{"compound": "Rb2Ge2Se5", "space_group": "Cm", "method": "r²SCAN+rVV10", "magnetic moment per formula unit [μB]": 0.00}
{"compound": "Al2SiB2", "space_group": "Pnma", "method": "DFT (r2SCAN)", "total magnetic moment per formula unit [μB]": 0.00}
{"compound": "CsAgRuCl6", "space_group": "P312", "method": "hybrid DFT (HSE06)", "remark": "another spin order may be lower", "net moment [μB/formula unit]": 2.00}
{"compound": "LiMnSb", "space_group": "P63mc", "method": "r²SCAN+rVV10", "magnetic moment [μB/formula unit]": 0.00}
{"compound": "FeGa2S4", "space_group": "P-42m", "method": "optB88-vdW", "remark": "not the ground state", "magnetic moment per formula unit [μB]": 4.00}
{"compound": "Mn2Os2O7", "space_group": "Fd-3m", "method": "PBE+U", "remark": "another spin order may be lower", "net moment [μB/formula unit]": 7.91}
{"compound": "Fe3GaAl2", "space_group": "P4/mmm", "method": "DFT (r2SCAN)", "net magnetisation per formula unit [μ_B]": 0.00}
{"compound": "NbVO2", "space_group": "R-3m", "method": "DFT (r2SCAN)", "total magnetic moment [μB/formula unit]": 0.37}
{"compound": "FePd", "space_group": "Fddd", "method": "LAK", "remark": "another spin order may be lower", "total spin moment per formula unit [μB]": 3.49}
{"compound": "Cs12Rb", "space_group": "Im-3", "method": "DFT (r2SCAN)", "total spin moment [μB per formula unit]": 0.00}
{"compound": "Mg8MoCd7AlSn15As32", "space_group": "P-4", "method": "r²SCAN+rVV10", "remark": "the magnetic order is undecided", "total spin moment [μB/formula unit]": 1.00}
{"compound": "NbTiV2O8", "space_group": "Imm2", "method": "DFT (LDA)", "remark": "another spin order may be lower", "magnetic moment [μB per formula unit]": 2.91}
{"compound": "MoCo5Al2", "space_group": "R-3m", "method": "DFT (PBEsol)", "remark": "doubtful; another spin order may be lower", "net magnetisation per formula unit [μ_B]": 6.01}
{"compound": "B2 NiAl", "method": "DFT (PBEsol)", "total magnetic moment [μB/formula unit]": 0.00}
{"compound": "BaFe(PO4)F2", "space_group": "P21/c", "method": "r²SCAN+U", "magnetic moment per formula unit [μB]": 0.00}
{"compound": "Cs4Cu2O3", "space_group": "Cc", "method": "DFT (r2SCAN)", "magnetic moment [μB per formula unit]": 0.00}
{"compound": "MnPtNi2", "space_group": "P4/mmm", "method": "HSE03", "remark": "doubtful", "total magnetic moment [μB/formula unit]": 5.77}
{"compound": "Ga2SbAs3", "space_group": "P3m1", "method": "r²SCAN+rVV10", "total spin moment [μB per formula unit]": 0.00}
{"compound": "Li8SnO6", "space_group": "R-3", "method": "DFT (r2SCAN)", "magnetic moment per formula unit [μB]": 0.00}
{"compound": "tetragonal perovskite SrRuO3", "space_group": "I4/mcm", "method": "AM05", "magnetic moment [μB per formula unit]": 1.60}
{"compound": "CaSc4P4", "space_group": "I4/mmm", "method": "DFT (r2SCAN)", "total magnetic moment [μB/formula unit]": 0.50}
{"compound": "Mn3HF5", "space_group": "Cmmm", "method": "r²SCAN+U", "magnetic moment [μB/formula unit]": 0.00}
{"compound": "BaCaTi2O6", "space_group": "Amm2", "method": "r²SCAN+rVV10", "net moment [μB/formula unit]": 0.00}
{"compound": "MgHg3S4", "space_group": "I-42m", "method": "r²SCAN+rVV10", "total spin moment [μB/formula unit]": 0.00}